Simulation summary

Crystal, Symmetry, Functional, Remark, Magnetic moment per formula unit [μB]
VFePt2, P4/mmm, MS0, doubtful; other calculations of this phase find no net moment, 1.00
Mn2AlO4, Imma, GGA-PBE, -, 0.01
RbK3O2, P4/nmm, r²SCAN, -, 0.00
Zr3Ag, Pm-3m, r2SCAN+rVV10, -, 0.00
K2NaBi, P6_3/mmc, GGA-PBE, -, 0.00
Li2Cu7NbV2Te12, Cmm2, r²SCAN, -, 0.00
MgMnCoPt, F-43m, GGA-PBEsol, another spin order may be lower, 4.18
Nb2MoRu, Fm-3m, r²SCAN, -, 0.00
half-Heusler TiPtGe, F-43m, r²SCAN, -, 0.00
Mg2Rh3In, P-3m1, r²SCAN, -, 0.00
LaGdGa2Al6, Amm2, HISS, another spin order may be lower, 7.21
Cu4ScSe4, P-3m1, r²SCAN, -, 0.00
Rb2AgAs, Cmcm, r2SCAN+rVV10, -, 0.00
HoRhSb, Pnma, r²SCAN, 4f moments left out, 0.00
Heusler Co2FeIn, -, r²SCAN, -, 5.51
MgPtBi, F-43m, r2SCANh, -, 0.00